First-principles data

monoclinic La2YRhO6 (P21/c) by r²SCAN → Frohlich constant for electrons 2.47, electron-polaron binding energy Eb 141 meV, averaged LO-phonon energy ELO 55 meV
orthorhombic RbNbB2O6 (Pmn21) by r²SCAN → Frohlich constant for electrons 3.87, electron-polaron binding energy Eb 265 meV, electron polaron effective mass 3.1 m0, averaged LO-phonon energy ELO 64 meV
hexagonal ordered In0.25Ga0.75Se (P63mc) by r²SCAN+rVV10 and r²SCAN → Frohlich constant for electrons 0.263, electron-polaron binding energy Eb 7.6 meV, electron polaron effective mass 0.14 m0, Fröhlich polaron coupling constant for holes 0.580, polaron binding energy Ep (holes) 17 meV, effective mass of the hole polaron 0.39 m0
hexagonal Ba3Ca3As4P2 (P-62m) by r²SCAN+rVV10 and r²SCAN → Frohlich constant for electrons 0.946, electron-polaron binding energy Eb 25 meV, electron polaron effective mass 0.44 m0, Fröhlich polaron coupling constant for holes 1.09, polaron binding energy Ep (holes) 29 meV, effective mass of the hole polaron 0.80 m0
orthorhombic PbO by r²SCAN+rVV10 and r²SCAN → Frohlich constant for electrons 1.49, electron-polaron binding energy Eb 60 meV, electron polaron effective mass 0.45 m0, averaged LO-phonon energy ELO 40 meV
tetragonal CaLa2Se4 (I-42d) by r²SCAN+rVV10 and r²SCAN → Frohlich constant for electrons 1.45, electron-polaron binding energy Eb 38 meV, electron polaron effective mass 0.78 m0, averaged LO-phonon energy ELO 26 meV
rhombohedral CaZn2TeO6 (R3) by r²SCAN → Frohlich constant for electrons 1.84, electron-polaron binding energy Eb 106 meV, electron polaron effective mass 0.48 m0, Fröhlich polaron coupling constant for holes 6.99, averaged LO-phonon energy ELO 56 meV
defect chalcopyrite HgIn2Se4 by r²SCAN+rVV10 and r²SCAN → Frohlich constant for electrons 0.476, electron-polaron binding energy Eb 9.1 meV, electron polaron effective mass 0.12 m0, Fröhlich polaron coupling constant for holes 1.02, polaron binding energy Ep (holes) 20 meV, effective mass of the hole polaron 0.64 m0
tetragonal In2SnTe4 (I-4) by r²SCAN+rVV10 and r²SCAN → Frohlich constant for electrons 0.662, electron-polaron binding energy Eb 9.4 meV, electron polaron effective mass 0.33 m0, Fröhlich polaron coupling constant for holes 0.853, polaron binding energy Ep (holes) 12 meV, effective mass of the hole polaron 0.47 m0
ilmenite-type LiTaO3 by r²SCAN → Frohlich constant for electrons 6.05, Fröhlich polaron coupling constant for holes 4.21, polaron binding energy Ep (holes) 348 meV, averaged LO-phonon energy ELO 78 meV
orthorhombic BaIn2O4 (Pnma) by r²SCAN → Frohlich constant for electrons 1.22, electron-polaron binding energy Eb 77 meV, electron polaron effective mass 0.34 m0, averaged LO-phonon energy ELO 62 meV
orthorhombic SrLuCuSe3 (Cmcm) by r²SCAN → Frohlich constant for electrons 1.63, electron-polaron binding energy Eb 37 meV, electron polaron effective mass 0.78 m0, Fröhlich polaron coupling constant for holes 1.71, polaron binding energy Ep (holes) 39 meV, effective mass of the hole polaron 0.83 m0
monoclinic CuC4ONH7Cl (C2/m) by r²SCAN+rVV10 and r²SCAN → Frohlich constant for electrons 2.84, electron-polaron binding energy Eb 87 meV, electron polaron effective mass 6.3 m0, Fröhlich polaron coupling constant for holes 4.46, polaron binding energy Ep (holes) 141 meV, averaged LO-phonon energy ELO 29 meV
cubic SnV2O7 (Pa-3) by r²SCAN → Frohlich constant for electrons 3.73, electron-polaron binding energy Eb 258 meV, Fröhlich polaron coupling constant for holes 5.39, polaron binding energy Ep (holes) 383 meV, averaged LO-phonon energy ELO 65 meV
rhombohedral AuScO2 (R-3m) by r²SCAN → Frohlich constant for electrons 1.05, electron-polaron binding energy Eb 66 meV, electron polaron effective mass 0.83 m0, Fröhlich polaron coupling constant for holes 1.00, polaron binding energy Ep (holes) 65 meV, averaged LO-phonon energy ELO 64 meV
rhombohedral Sr2NH (R-3m) by r²SCAN → Frohlich constant for electrons 1.68, electron-polaron binding energy Eb 125 meV, electron polaron effective mass 0.97 m0, averaged LO-phonon energy ELO 73 meV
DyAl3(BO3)4 (R32) by r²SCAN → Frohlich constant for electrons 5.89, averaged LO-phonon energy ELO 69 meV
tetragonal YBi2O4Cl (P4/mmm) by r²SCAN → Frohlich constant for electrons 1.47, electron-polaron binding energy Eb 72 meV, electron polaron effective mass 0.38 m0, Fröhlich polaron coupling constant for holes 2.90, polaron binding energy Ep (holes) 145 meV, effective mass of the hole polaron 2.0 m0
monoclinic Mg3Te2Se (Cc) by r²SCAN+rVV10 and r²SCAN → Frohlich constant for electrons 0.580, electron-polaron binding energy Eb 22 meV, electron polaron effective mass 0.22 m0, averaged LO-phonon energy ELO 38 meV
trigonal Cs2PtF6 (P-3m1) by r²SCAN → Frohlich constant for electrons 12.9, averaged LO-phonon energy ELO 21 meV
ZnAl2Te4 (I-4) by r²SCAN+rVV10 and r²SCAN → Frohlich constant for electrons 0.414, electron-polaron binding energy Eb 13 meV, electron polaron effective mass 0.37 m0, Fröhlich polaron coupling constant for holes 0.551, polaron binding energy Ep (holes) 17 meV, effective mass of the hole polaron 0.63 m0
rhombohedral Ba4Ir3TaO12 (R-3m) by r²SCAN → Frohlich constant for electrons 1.84, electron-polaron binding energy Eb 91 meV, electron polaron effective mass 1.1 m0, Fröhlich polaron coupling constant for holes 2.78, polaron binding energy Ep (holes) 139 meV, effective mass of the hole polaron 3.9 m0
rhombohedral LiSr3Be3(BO3)3F4 (R3m) by r²SCAN → Frohlich constant for electrons 3.35, electron-polaron binding energy Eb 198 meV, electron polaron effective mass 1.2 m0, Fröhlich polaron coupling constant for holes 6.22, averaged LO-phonon energy ELO 56 meV
monoclinic LiNb3O8 (Cm) by r²SCAN → Frohlich constant for electrons 6.05, averaged LO-phonon energy ELO 83 meV